1. Sr4Ga6O12S (I-43m, no. 217): DFT (PBEsol) lowest zone-center optical phonon frequency (negative if imaginary) -38.45 1/cm, mean clamped-ion dielectric constant 3.104, n∞ (orientational average) 1.762, extraordinary minus ordinary refractive index 0.000
2. Nb4VC2N3 (P-6m2, no. 187): DFT (PBEsol) lowest zone-center optical phonon frequency (negative if imaginary) 98.62 1/cm, ρab (phonon-limited, 300 K) 25.56 μΩ-cm, c-axis resistivity due to electron-phonon scattering at 300 K 361.1 μΩ-cm, electron-phonon coupling strength λ 0.403, electronic mean free path at T = 300 K 4.368 nm
3. ZrGaAl2 (I4/mmm, no. 139): PET-OMAD-S (machine-learned potential) lowest zone-center optical phonon frequency (negative if imaginary) 86.94 1/cm
4. Al6MoWCo4 (I4/mmm): PET-OMat-S (machine-learned potential) lowest zone-center optical phonon frequency (negative if imaginary) 97.29 1/cm